Calculated properties

r2SCAN gives Ni5Te in C2/m, No. 12 a formation energy of 0.09 eV/atom.

r2SCAN+U gives Ba3Fe2RhO9 in P6_3mc, No. 186 a bulk modulus of 124 GPa.

r2SCAN predicts that Ca2LaAu2 in Pmmn, No. 59 has a states at the Fermi level of 0.77 per eV per atom.

r2SCAN+rVV10 gives Ti2TeSe6 in C2/m (at 300 K) a lattice thermal conductivity (a) of 2.8 W/(m K), a lattice thermal conductivity (b) of 4.2 W/(m K) and a lattice thermal conductivity (c) of 2.3 W/(m K).

r2SCAN predicts that ZrPd6Au2 in P4_2/mnm, No. 136 has a resistivity times mean free path along worst axis of 22.5 ×10⁻¹⁶ Ω m².

r2SCAN+rVV10 with HSE06 band edges gives Mn on Sc's site in Sc2TeSe2 in Immm a zero phonon line (electron capture at charge 0) of 1.11 eV, a relaxation energy (electron capture at charge 0) of 0.31 eV, a mean phonon energy (electron capture at charge 0) of 20 meV and an emission peak if radiative (electron capture at charge 0) of 0.80 eV.

r2SCAN gives HfFeZn4 in F-43m, No. 216 an electron effective mass of 3.63 m_e.

PBEsol gives ZnGdPtGe2 in I-4m2, No. 119 a volume of 17.8 Å³/atom.